Computed values

[LDA] trigonal CdZn5S6 in No. 156: unit cell volume (12 atoms) = 232.7 Å³
[r²SCAN] monoclinic BaS7 in No. 5: volume of the unit cell (16 atoms) = 461.6 Å³
[r²SCAN] orthorhombic TiVRu in No. 63: cell volume V (12 atoms) = 169.0 Å³
[HSE06] orthorhombic BaSrZnP2 in No. 36: unit-cell volume = 539.0 Å³, number of atoms in the cell = 20
[PET-MAD-S 1.6 (machine-learned potential)] Sn3CuAg2 in R-3c: unit-cell volume (hexagonal axes) = 781.0 Å³, number of formula units Z = 6, volume per atom = 21.70 Å³
[PBE] cubic W7Co in No. 229: volume of the conventional unit cell = 249.6 Å³, number of formula units Z = 2
[PET-OMat-S (machine-learned potential)] CoNiSi in P63/mmc: volume of the unit cell = 64.74 Å³, number of atoms in the cell = 6
[PBEsol] triclinic CuTa2O6 (copper(II) tantalate) in No. 2 (remark: not the ground state): cell volume V (Z = 1) = 111.7 Å³
[r²SCANh] Tb4O4S3 in Amm2: cell volume = 374.7 Å³, number of atoms in the cell = 22
[PBEsol] rock-salt zinc telluride in No. 225: cell volume (8 atoms) = 181.5 Å³
[PBEsol] rhombohedral ZnSnSe in No. 160: volume of the unit cell (hexagonal axes, 9 atoms) = 244.3 Å³
[PBEsol] cubic Sr8Co3Ru in No. 221: cell volume V = 371.5 Å³, number of atoms in the cell = 12, volume per atom = 30.96 Å³
[MACE-MPA-0 (machine-learned potential)] cubic MgNiPtZn in No. 216: unit cell volume (16 atoms) = 226.9 Å³, volume per atom = 14.18 Å³
[PET-OMAD-S (machine-learned potential)] YNiAl3 in Pnma: unit-cell volume = 341.9 Å³, number of atoms in the cell = 20
[r²SCAN] TbCuSb2 in P4/nmm: unit cell volume (Z = 2) = 183.0 Å³
[PBEsol] Cs in Fm-3m: unit cell volume = 438.2 Å³, number of atoms in the cell = 4
[SevenNet-0 (machine-learned potential)] monoclinic MgHg2Te3 in No. 9: volume of the conventional unit cell (Z = 4) = 867.8 Å³, volume per atom = 36.16 Å³
[r²SCAN] tetragonal PdAl5 in No. 140: unit cell volume = 403.3 Å³, number of atoms in the cell = 24
[r²SCAN] orthorhombic Y2Co2IrB6 in No. 65: unit cell volume (22 atoms) = 237.8 Å³
[r²SCAN] orthorhombic In3NP2 in No. 36: cell volume (24 atoms) = 525.6 Å³
[r²SCAN] ZrCo3Al2 in P4/mmm: unit cell volume = 79.02 Å³, number of atoms in the cell = 6
[r²SCAN] tetragonal Sr2LaSi in No. 139: volume of the unit cell = 621.0 Å³, number of atoms in the cell = 16, volume per atom = 38.81 Å³
[PET-OMat-S (machine-learned potential)] hexagonal ZrNbN2 in No. 187: cell volume V = 45.83 Å³, number of formula units Z = 1
[r²SCAN+rVV10] tetragonal CsTl2VO4 in No. 121: volume of the unit cell (16 atoms) = 324.6 Å³